1. cubic barium cerium protactinium oxide Ba$_2$CePaO$_6$ (#225): r2SCAN formation energy -3.51 eV/atom
2. tetragonal PoGa$_2$Se$_4$(1 0 0) surface (#87), thickness t = 7.5 Å: N12-SX theoretical band gap 2.26 eV